orthorhombic Al2 La3 in Immm / r2SCAN / ε_2 at 0.5 eV excluding the intraband (Drude) term 53 / ε_2 at 0.75 eV excluding the intraband (Drude) term 42 / ε_2 at 1 eV excluding the intraband (Drude) term 37 / ε_2 at 1.25 eV excluding the intraband (Drude) term 36 / ε_2 at 1.5 eV excluding the intraband (Drude) term 29 / ε_2 at 2 eV excluding the intraband (Drude) term 24
Ba2LaPd9 in R-3m / r2SCAN / ε_2 at 0.5 eV excluding the intraband (Drude) term 31 / ε_2 at 0.75 eV excluding the intraband (Drude) term 25 / ε_2 at 1 eV excluding the intraband (Drude) term 31 / ε_2 at 1.25 eV excluding the intraband (Drude) term 30 / ε_2 at 1.5 eV excluding the intraband (Drude) term 27 / ε_2 at 2 eV excluding the intraband (Drude) term 21
orthorhombic Cu1 Ga2 La1 Pt2 in Cmmm / r2SCAN / ε_2 at 0.5 eV excluding the intraband (Drude) term 80 / ε_2 at 0.75 eV excluding the intraband (Drude) term 45 / ε_2 at 1 eV excluding the intraband (Drude) term 31 / ε_2 at 1.25 eV excluding the intraband (Drude) term 18 / ε_2 at 1.5 eV excluding the intraband (Drude) term 14 / ε_2 at 2 eV excluding the intraband (Drude) term 11
B2 ScAg in Pm-3m / r2SCAN / ε_2 at 3 eV excluding the intraband (Drude) term 8.0 / ε_2 at 5 eV excluding the intraband (Drude) term 5.4
cubic C1 N1 Sc6 Zn2 in Fm-3m / r2SCAN / ε_2 at 3 eV excluding the intraband (Drude) term 9.9 / ε_2 at 5 eV excluding the intraband (Drude) term 10
hexagonal Hf6 Ni1 Te2 in P-62m / r2SCAN / ε_2 at 3 eV excluding the intraband (Drude) term 15 / ε_2 at 5 eV excluding the intraband (Drude) term 9.6
monoclinic Al1 Ca2 Ir2 Zn3 in Cm / r2SCAN / ε_2 at 0.5 eV excluding the intraband (Drude) term 63 / ε_2 at 0.75 eV excluding the intraband (Drude) term 47 / ε_2 at 1 eV excluding the intraband (Drude) term 32 / ε_2 at 1.25 eV excluding the intraband (Drude) term 25 / ε_2 at 1.5 eV excluding the intraband (Drude) term 23 / ε_2 at 2 eV excluding the intraband (Drude) term 23
hexagonal Be1 Si1 Zr1 in P63/mmc / r2SCAN / ε_2 at 0.5 eV excluding the intraband (Drude) term 63 / ε_2 at 0.75 eV excluding the intraband (Drude) term 42 / ε_2 at 1 eV excluding the intraband (Drude) term 32 / ε_2 at 1.25 eV excluding the intraband (Drude) term 26 / ε_2 at 1.5 eV excluding the intraband (Drude) term 23 / ε_2 at 2 eV excluding the intraband (Drude) term 21